First-principles data

crystal; functional; remark; result
amorphous Ti0.6Ca0.4; r2SCAN; "a learned potential made the glass; the alloy has partly unmixed; this method failed its lab check"; "thermal conductivity κ at 100 K 1.62 W/m-K; thermal conductivity κ at 150 K 2.28 W/m-K; thermal conductivity κ at 200 K 2.92 W/m-K; thermal conductivity κ at 250 K 3.54 W/m-K; thermal conductivity κ at 400 K 5.41 W/m-K; thermal conductivity κ at 500 K 6.68 W/m-K"
amorphous Ni0.7Si0.3; r2SCAN; "a learned potential made the glass; this method failed its lab check"; "thermal conductivity κ at 100 K 2.63 W/m-K; thermal conductivity κ at 150 K 3.80 W/m-K; thermal conductivity κ at 200 K 4.89 W/m-K; thermal conductivity κ at 250 K 5.95 W/m-K; thermal conductivity κ at 400 K 9.06 W/m-K; thermal conductivity κ at 500 K 11.1 W/m-K"
amorphous Mo45W55; r2SCAN; "a learned potential made the glass; some cells are partly ordered; this method failed its lab check"; "thermal conductivity κ at 100 K 2.71 W/m-K; thermal conductivity κ at 150 K 3.86 W/m-K; thermal conductivity κ at 200 K 4.97 W/m-K; thermal conductivity κ at 250 K 6.07 W/m-K; thermal conductivity κ at 400 K 9.43 W/m-K; thermal conductivity κ at 500 K 11.7 W/m-K"
amorphous B24Ca54Si15Zr7; r2SCAN; "a learned potential made the glass; this method failed its lab check"; thermal conductivity κ at 600 K 4.75 W/m-K
amorphous B17Ni50W33; r2SCAN; "a learned potential made the glass; this method failed its lab check"; "thermal conductivity κ at 100 K 2.03 W/m-K; thermal conductivity κ at 150 K 2.88 W/m-K; thermal conductivity κ at 200 K 3.69 W/m-K; thermal conductivity κ at 250 K 4.49 W/m-K; thermal conductivity κ at 400 K 6.91 W/m-K; thermal conductivity κ at 500 K 8.56 W/m-K"